Simulation summary

Within r2SCAN+U, ZnFe2(SeO3)4 [Pc] is found to have a Pugh ratio (K/G) of 1.99, a longitudinal wave speed c_L of 4.56 km s⁻¹, a v_t of 2.50 km s⁻¹, an average elastic wave velocity v_m of 2.79 km s⁻¹, a Debye temperature of 344 K and a κ_min of 0.91 W m⁻¹ K⁻¹.